Sn3Ge5 (P-43m) was studied in PBEsol, where its cell volume V equals 216.7 Å³ and its number of atoms in the cell equals 8.
Within r2SCAN, ZrTaN3 (Pnma) is found to have a cell volume V (Z = 4) of 230.6 Å³.
Fe4CoPtSi2 (P-4m2) was studied in r2SCAN, where its cell volume V (8 atoms) equals 93.84 Å³.
KCuZrS3 (Cmcm) was studied in r2SCAN, where its cell volume V (24 atoms) equals 518.9 Å³ and its volume per atom equals 21.62 Å³.
Within rev-vdW-DF2, SnReSe4 (P-3m1) is found to have a cell volume V of 139.3 Å³ and a number of atoms in the cell of 6.
zircon-type TiSiO4 was studied in rigid-ion Morse (force field) (remark: doubtful: it relaxed to a cell whose proportions differ from the given one's by over 8%), where its cell volume V equals 245.3 Å³, its number of formula units Z equals 4 and its volume per atom equals 10.22 Å³.
Pd4AgP (C2/c) was studied in r2SCAN, where its cell volume V (Z = 4) equals 381.4 Å³.
W4PdGaS8 (F-43m) was studied in HSE06, where its cell volume V (Z = 4) equals 1011 Å³ and its volume per atom equals 18.05 Å³.
Within r2SCAN, Y4SiPTe2 (P2/m) is found to have a cell volume V of 213.8 Å³ and a number of atoms in the cell of 8.
Within LDA, Co2TiSi2 (I4/mmm) is found to have a cell volume V (10 atoms) of 121.9 Å³.
Within r2SCAN, EuRhH5 (P212121) is found to have a cell volume V (Z = 4) of 274.4 Å³ and a volume per atom of 9.800 Å³.
GeSi2C2Sn (Cm) was studied in PBE, where its cell volume V equals 188.9 Å³ and its number of formula units Z equals 2.
Within optB88-vdW, SnCl4 (P2/c) is found to have a cell volume V (Z = 2) of 269.5 Å³ and a volume per atom of 26.95 Å³.
Within r2SCAN, SrAgGe3 (I4mm) is found to have a cell volume V (10 atoms) of 219.6 Å³ and a volume per atom of 21.96 Å³.
Within MACE-MPA-0 (machine-learned potential), α-Ga2O3 (R-3c) is found to have a cell volume V (hexagonal axes, 30 atoms) of 298.8 Å³ and a volume per atom of 9.960 Å³.
Within r2SCAN, AgHgCdTe3 (C2/m) is found to have a cell volume V (24 atoms) of 787.7 Å³ and a volume per atom of 32.82 Å³.